| crystal | space group | theory | remark | result |
|---|---|---|---|---|
| In₂AlAs₂Bi | Imm2 | LDA | - | unit cell volume 346.4 Å³; number of formula units Z 2 |
| MgCd₃Zn₂Te₂S₄ | Cm | r²SCAN | - | cell volume 620.4 Å³; number of formula units Z 2 |
| Ni6GaSi | P4/mmm | r²SCAN | - | unit cell volume (Z = 1) 85.92 Å³ |
| ScZr2TaC4 | P2/m | r²SCAN | - | unit cell volume (Z = 1) 98.72 Å³ |
| Fe2Co3Pt2 | C2/m | PBEsol | - | conventional cell volume 170.3 Å³; number of formula units Z 2; volume per atom 12.16 Å³ |
| Zr(SeO₃)₂ | Pa3̄ | r2SCAN+rVV10 | - | unit cell volume (Z = 4) 628.9 Å³ |
| La₂Ni₃PdAu₃ | Cm | r²SCAN | - | volume of the conventional unit cell (18 atoms) 324.5 Å³ |
| Ir₇In | Fm3̄m | PET-MAD-S 1.6 (machine-learned potential) | - | unit-cell volume 470.6 Å³; number of formula units Z 4 |
| LaIr2Sn2 | I4/mmm | rev-vdW-DF2 | - | cell volume V (Z = 2) 227.0 Å³ |
| PbCdSe₂ | R3m | LDA | - | volume of the conventional unit cell (hexagonal axes) 380.5 Å³; number of atoms in the cell 12; volume per atom 31.71 Å³ |
| Y₄SnPTe₂ | Imma | r²SCAN | - | volume of the unit cell (Z = 4) 901.0 Å³ |
| Ti₃Ta₂NbCu₃Ru₃ | Cmm2 | r2SCAN+rVV10 | - | cell volume V 352.0 Å³; number of atoms in the cell 24 |
| CuNb2CS2 | P3m1 | r²SCAN | - | unit cell volume 88.08 Å³; number of formula units Z 1; volume per atom 14.68 Å³ |
| TlTiPSe₅ | C2/m | PBE | - | unit cell volume 966.3 Å³; number of formula units Z 4 |
| La₃NiAl₅ | P6̄2m | HSE06 | - | cell volume (9 atoms) 206.3 Å³ |
| InBN₂ | P3m1 | MACE-MPA-0 (machine-learned potential) | - | unit-cell volume (Z = 1) 42.49 Å³; volume per atom 10.62 Å³ |
| ZrPt | Pm3̄m | r2SCAN+rVV10 | - | volume of the conventional unit cell 37.09 Å³; number of formula units Z 1; volume per atom 18.55 Å³ |
| antifluorite K₂Se | Fm3̄m | PBEsol | - | volume of the conventional unit cell 439.3 Å³; number of formula units Z 4 |
| MgPb3S2Se2 | R3m | HSE06 | - | cell volume V (hexagonal axes, 24 atoms) 616.3 Å³ |
| Si3N | P6322 | HSE06 | - | unit cell volume (Z = 2) 96.40 Å³ |
| FeMn | R3̄m | r²SCAN | not the ground state; doubtful | unit-cell volume (hexagonal axes, 6 atoms) 61.10 Å³ |
| ThIrGe | Pnma | r²SCAN | - | unit cell volume (12 atoms) 246.7 Å³ |
| Ba2YTaO6 | Fm-3m | HSE06 | - | unit cell volume (40 atoms) 601.6 Å³; volume per atom 15.04 Å³ |
| NbSi₃C₄ | R3m | HSE06 | - | cell volume (hexagonal axes) 269.7 Å³; number of atoms in the cell 24 |
| Sc₂IrAu | P4/mmm | r²SCAN | - | unit cell volume 71.60 Å³; number of formula units Z 1 |
| HfTa₄As₅ | I4₁md | r2SCAN+rVV10 | - | unit cell volume 704.8 Å³; number of atoms in the cell 40 |
| KBiSTe | R3m | PBEsol | - | conventional cell volume (hexagonal axes) 372.5 Å³; number of atoms in the cell 12 |
| Rh₂VGa | Fm3̄m | PBE | - | unit cell volume 223.8 Å³; number of formula units Z 4 |
| C₆H₈O₄ | P1 | PET-OMAD-S+D3(BJ) (machine-learned potential) | - | unit cell volume 153.1 Å³; number of atoms in the cell 18; volume per atom 8.507 Å³ |
| Ba₃CaZn₂N₂Sb₂ | Pm | MACE-MPA-0 (machine-learned potential) | - | unit-cell volume 272.8 Å³; number of formula units Z 1 |
| SiO2 | Pna21 | r²SCAN | - | unit cell volume (12 atoms) 176.2 Å³ |
| Zr2NiAuIn | Cmmm | PET-OMat-S (machine-learned potential) | - | cell volume (20 atoms) 381.8 Å³ |